Computed values

[r2SCAN+U] VFe3O6 (space group Pna21, No. 33): formation enthalpy = -1.88 eV per atom
[DFT-PBEsol] ordered Sc0.25Ga0.25Al0.5N (space group P4mm, No. 99): calculated E_g (direct) = 0.648 eV
[DFT-PBEsol] BiTlF4 (space group P21, No. 4), neutral Tl(Bi) defect, 24-atom cell, μ_i = μ_i(pure element) (remark: doubtful: it includes the strain energy of another functional's geometry): formation enthalpy = 2.35 eV
[r2SCAN+U] MnAgKO3 (space group P21/m, No. 11): site magnetic moment (max.) = 2.59 μB, magnetic polarization J = 0.00 T, energy of the lowest non-ferromagnetic order relative to the ferromagnetic state = -71.7 meV per magnetic atom
[DFT-r2SCAN] CoNiSi2 (space group P4/mmm, No. 123): DOS near E_F (about ±0.2 eV) = 0.471 states/eV per atom, average Fermi velocity = 4.143 10⁵ m/s, free-carrier plasma energy averaged over all directions = 5.349 eV, bare in-plane plasma frequency ω_p,ab = 5.496 eV, intraband plasma frequency ω_p (E ∥ c) = 5.041 eV, orientationally averaged ρλ figure of merit = 9.338 10⁻¹⁶ Ω m²
[SCAN] Au3CsTe2 (space group P-3m1, No. 164), constrained to the CsAu3Se2 lattice: average electron effective mass = 0.24 m0
[DFT-r2SCAN] PdBiI (space group P213, No. 198): formation enthalpy = -0.15 eV per atom
[r2SCAN+rVV10] Ba2CdBr6 (space group P-62m): formation enthalpy = -1.96 eV per atom
[DFT-r2SCAN] PbNaKBr4 (space group Imma, No. 74): average volume per atom = 38.3 A^3/atom
[DFT (LDA)] ordered Ga0.5InAl0.5O3 (space group R3, No. 146): hole effective mass (harmonic mean over directions) = 1.911 m0
[DFT-PBEsol] ZnMg2Ca2 (space group I4/mmm, No. 139), wavelength: 250, thickness: 10: lowest principal plasma energy = 5.02 eV, E_p,mid/E_p,max of the three principal plasma energies = 1, optical reflectance for 250 nm light = 56 %, plasmonic figure of merit −ε′/ε″ at 250 nm = 1.22, CIELAB L* = 91, red–green coordinate a* = 0.00
[DFT-r2SCAN] HgRbF3 (space group R-3c, No. 167): ρ_calc = 5.26 g cm⁻³, cohesive energy = 2.77 eV per atom